Simulation summary

Pt-Ga-Al compound Pt2Ga2Al (space group P-3m1, no. 164)
functional: r2SCAN
σ_abs/V for a small spherical nanoparticle in water at λ = 400–700 nm: 14 μm²/μm³
σ_abs/V for a small spherical nanoparticle in water at λ = 700–1350 nm: 9.1 μm²/μm³

Pd-Au-Zn compound Pd3Au4Zn4 (space group Immm, no. 71)
functional: r2SCAN
σ_abs/V for a small spherical nanoparticle in water at λ = 400–700 nm: 29 μm²/μm³
σ_abs/V for a small spherical nanoparticle in water at λ = 700–1350 nm: 2.5 μm²/μm³

calcium nitride Ca2N (space group Fd-3m, no. 227)
functional: r2SCAN
σ_abs/V for a small spherical nanoparticle in water at λ = 400–700 nm: 12 μm²/μm³
σ_abs/V for a small spherical nanoparticle in water at λ = 700–1350 nm: 18 μm²/μm³

Pd-Au-Sn compound Pd6AuSn (space group C2/m, no. 12)
functional: r2SCAN
σ_abs/V for a small spherical nanoparticle in water at λ = 400–700 nm: 19 μm²/μm³
σ_abs/V for a small spherical nanoparticle in water at λ = 700–1350 nm: 4.8 μm²/μm³

Na5Mg2Tl4 (space group P2/m)
functional: r2SCAN
σ_abs/V for a small spherical nanoparticle in water at λ = 400–700 nm: 27 μm²/μm³
σ_abs/V for a small spherical nanoparticle in water at λ = 700–1350 nm: 4.2 μm²/μm³

yttrium iron silver carbide Y2FeAgC (space group P4/mmm, no. 123)
functional: r2SCAN
σ_abs/V for a small spherical nanoparticle in water at λ = 400–700 nm: 18 μm²/μm³
σ_abs/V for a small spherical nanoparticle in water at λ = 700–1350 nm: 9.2 μm²/μm³

SrPdIn3 (space group I4mm)
functional: r2SCAN
σ_abs/V for a small spherical nanoparticle in water at λ = 400–700 nm: 23 μm²/μm³
σ_abs/V for a small spherical nanoparticle in water at λ = 700–1350 nm: 4.4 μm²/μm³

Pd-In-Sn compound Pd15InSn4 (space group P4/mmm, no. 123)
functional: r2SCAN
σ_abs/V for a small spherical nanoparticle in water at λ = 400–700 nm: 14 μm²/μm³
σ_abs/V for a small spherical nanoparticle in water at λ = 700–1350 nm: 2.7 μm²/μm³

Mn-Ni-Rh compound MnNi2Rh (space group I-4m2, no. 119)
functional: r2SCAN
σ_abs/V for a small spherical nanoparticle in water at λ = 400–700 nm: 11 μm²/μm³
σ_abs/V for a small spherical nanoparticle in water at λ = 700–1350 nm: 3.7 μm²/μm³

Sc-Co-Ni-Rh compound Sc4CoNi2Rh (space group R-3m, no. 166)
functional: r2SCAN
σ_abs/V for a small spherical nanoparticle in water at λ = 400–700 nm: 20 μm²/μm³
σ_abs/V for a small spherical nanoparticle in water at λ = 700–1350 nm: 6.9 μm²/μm³

yttrium ruthenium gallium carbide YRu2Ga2C (space group P4/mmm, no. 123)
functional: r2SCAN
σ_abs/V for a small spherical nanoparticle in water at λ = 400–700 nm: 18 μm²/μm³
σ_abs/V for a small spherical nanoparticle in water at λ = 700–1350 nm: 6.3 μm²/μm³

calcium platinum silicide CaPt2Si (space group Pnma, no. 62)
functional: r2SCAN
σ_abs/V for a small spherical nanoparticle in water at λ = 400–700 nm: 17 μm²/μm³
σ_abs/V for a small spherical nanoparticle in water at λ = 700–1350 nm: 6.4 μm²/μm³

ordered SrAuSb0.5P0.5 (space group P-6m2, no. 187)
functional: r2SCAN+rVV10
σ_abs/V for a small spherical nanoparticle in water at λ = 400–700 nm: 12 μm²/μm³
σ_abs/V for a small spherical nanoparticle in water at λ = 700–1350 nm: 2.2 μm²/μm³

Y-Ag-Al compound Y6Ag16Al7 (space group Fm-3m, no. 225)
functional: r2SCAN
σ_abs/V for a small spherical nanoparticle in water at λ = 400–700 nm: 26 μm²/μm³
σ_abs/V for a small spherical nanoparticle in water at λ = 700–1350 nm: 4.4 μm²/μm³

Ba-Mg-Ga compound BaMg2Ga (space group P4/nmm, no. 129)
functional: r2SCAN
σ_abs/V for a small spherical nanoparticle in water at λ = 400–700 nm: 21 μm²/μm³
σ_abs/V for a small spherical nanoparticle in water at λ = 700–1350 nm: 4.8 μm²/μm³

Mg2Cu5Ga4 (space group Fmmm)
functional: r2SCAN
σ_abs/V for a small spherical nanoparticle in water at λ = 400–700 nm: 15 μm²/μm³
σ_abs/V for a small spherical nanoparticle in water at λ = 700–1350 nm: 3.0 μm²/μm³

Ag-In-Sn compound AgIn4Sn (space group Fddd, no. 70)
functional: r2SCAN
σ_abs/V for a small spherical nanoparticle in water at λ = 400–700 nm: 5.6 μm²/μm³
σ_abs/V for a small spherical nanoparticle in water at λ = 700–1350 nm: 1.3 μm²/μm³

Fe-Ni-Ga-Al compound FeNiGaAl (space group Pmmm, no. 47)
functional: r2SCAN
σ_abs/V for a small spherical nanoparticle in water at λ = 400–700 nm: 18 μm²/μm³
σ_abs/V for a small spherical nanoparticle in water at λ = 700–1350 nm: 4.1 μm²/μm³

Sr2Mg3 (space group Fdd2)
functional: r2SCAN
σ_abs/V for a small spherical nanoparticle in water at λ = 400–700 nm: 44 μm²/μm³
σ_abs/V for a small spherical nanoparticle in water at λ = 700–1350 nm: 3.7 μm²/μm³

Sr-Mg-In compound Sr3Mg2In9 (space group Immm, no. 71)
functional: r2SCAN
σ_abs/V for a small spherical nanoparticle in water at λ = 400–700 nm: 11 μm²/μm³
σ_abs/V for a small spherical nanoparticle in water at λ = 700–1350 nm: 4.6 μm²/μm³

magnesium palladium antimonide MgPd8Sb2 (space group Immm, no. 71)
functional: r2SCAN
σ_abs/V for a small spherical nanoparticle in water at λ = 400–700 nm: 21 μm²/μm³
σ_abs/V for a small spherical nanoparticle in water at λ = 700–1350 nm: 4.6 μm²/μm³

platinum telluride PtTe (space group P4_2/mmc, no. 131)
functional: r2SCAN+rVV10
σ_abs/V for a small spherical nanoparticle in water at λ = 400–700 nm: 10 μm²/μm³
σ_abs/V for a small spherical nanoparticle in water at λ = 700–1350 nm: 1.2 μm²/μm³

calcium nickel rhodium germanide CaNiRhGe2 (space group I-4m2, no. 119)
functional: r2SCAN
σ_abs/V for a small spherical nanoparticle in water at λ = 400–700 nm: 19 μm²/μm³
σ_abs/V for a small spherical nanoparticle in water at λ = 700–1350 nm: 6.9 μm²/μm³

Mn-Pt-Al compound Mn2PtAl (space group I-4m2, no. 119)
functional: r2SCAN
σ_abs/V for a small spherical nanoparticle in water at λ = 400–700 nm: 12 μm²/μm³
σ_abs/V for a small spherical nanoparticle in water at λ = 700–1350 nm: 3.8 μm²/μm³